Simulation summary

Formula; Space group; Functional; Remark; Total spin moment [μB per formula unit]
CdI2-type VBr2; P-3m1; HSE06+D3; not the ground state; 3.0
Gd₅Ru₂O₁₂; C2/m, No. 12; DFT-r2SCAN; -; 0.00
La₄Mn₃RuSi₄; Pmm2, No. 25; PW91; another spin order may be lower; 5.59
BaCuInS₃; Cmcm, No. 63; DFT-r2SCAN; -; 0.00
Ca₂InCrO₅; Ima2, No. 46; DFT-r2SCAN; -; 0.00
K₄YNp₃Se₈; R3̄m, No. 166; r2SCAN+rVV10; -; 12.0
Gd₂B; R3̄m, No. 166; PBEsol+U; another spin order may be lower; 15.94
Ni₃Zn; Pm3̄m, No. 221; optB88-vdW; -; 1.26
UIr₂Be₂; I4/mmm, No. 139; DFT-r2SCAN; -; 0.00
Fe₄Co₅Pd; Cmmm, No. 65; DFT (LDA); another spin order may be lower; 14.61
K2LiMnO4; C2/m; r2SCAN+U; -; 2.0
Sc₂In₄O₉; P3̄c1, No. 165; DFT-r2SCAN; -; 0.00
Ti₂FeCoPt₂Al₂; P4̄m2, No. 115; DFT-r2SCAN; -; 0.22
TlReO₄ (thallium(I) perrhenate); I4₁/amd, No. 141; DFT-r2SCAN; -; 0.00
Cs₂Ac₂PuO₆; C2/m, No. 12; DFT-r2SCAN; -; 4.00
CrTaO₄ (chromium tantalate); Pbcn, No. 60; DFT-r2SCAN; -; 0.00
YTiSb; P4/nmm, No. 129; r2SCAN+rVV10; -; 0.00
MnCu₄₇Sn₁₆; Cm, No. 8; DFT-r2SCAN; the magnetic order is undecided; 4.05
Ni3Fe5; Cmmm; DFT-r2SCAN; doubtful: it relaxed to a cell whose proportions differ from the given one's by over 8%; 16.20
BaRhF₆ (barium hexafluororhodate(IV)); R3̄m, No. 166; DFT-r2SCAN; -; 1.00
Cu₂TaF₈; P3̄m1, No. 164; DFT-r2SCAN; -; 1.00
Ca₂TaTe₄; Immm, No. 71; DFT-r2SCAN; -; 0.00
Y₄Ta₁₂O₃₅S; Pm, No. 6; r2SCANh; -; 0.00
NaNdTi₂O₆; Pmn2₁, No. 31; DFT-r2SCAN; 4f moments left out; 0.00